{"compound": "hexagonal SrPd3Zn2", "space_group": "P6/mmm", "method": "r2SCAN", "shear modulus G [GPa]": 48.6, "Young modulus [GPa]": 126, "Poisson's ratio": 0.30, "density [g/cm3]": 8.16, "bulk modulus of elasticity [GPa]": 103, "universal elastic anisotropy index": 0.04}
{"compound": "hexagonal LaIr3Ga2", "space_group": "P6/mmm", "method": "r2SCAN", "shear modulus G [GPa]": 91.0, "Young modulus [GPa]": 234, "Poisson's ratio": 0.29, "density [g/cm3]": 13.4, "bulk modulus of elasticity [GPa]": 182, "universal elastic anisotropy index": 0.07}
{"compound": "orthorhombic bismuth selenide", "space_group": "Pnma", "method": "r2SCAN+D4", "shear modulus G [GPa]": 11, "Young modulus [GPa]": 29, "experimental value": "Bi2Se3 (R-3m): Young's modulus 58.6 GPa (film, polycrystalline, (00l)-textured, nanoindentation)"}
{"compound": "wurtzite magnesium selenide", "space_group": "P6_3mc", "method": "r2SCAN", "shear modulus G [GPa]": 17, "Young modulus [GPa]": 47}
{"compound": "ZrRh3Ge2", "space_group": "P63/mmc", "method": "r2SCAN", "shear modulus G [GPa]": 76.1, "Young modulus [GPa]": 203, "Poisson's ratio": 0.33, "density [g/cm3]": 9.87, "bulk modulus of elasticity [GPa]": 201, "universal elastic anisotropy index": 0.08}
{"compound": "rhombohedral In3Te4", "space_group": "R-3m", "method": "r2SCAN+rVV10", "shear modulus G [GPa]": 17, "Young modulus [GPa]": 43}
{"compound": "cubic ScIrZn4", "space_group": "F-43m", "method": "r2SCAN", "shear modulus G [GPa]": 92.4, "Young modulus [GPa]": 229, "Poisson's ratio": 0.24, "density [g/cm3]": 9.72, "bulk modulus of elasticity [GPa]": 148, "universal elastic anisotropy index": 0.01}
{"compound": "rhombohedral Ga3AlO6", "space_group": "R-3", "method": "r2SCAN", "shear modulus G [GPa]": 115, "Young modulus [GPa]": 296, "Poisson's ratio": 0.29, "density [g/cm3]": 5.90, "bulk modulus of elasticity [GPa]": 239, "universal elastic anisotropy index": 0.31}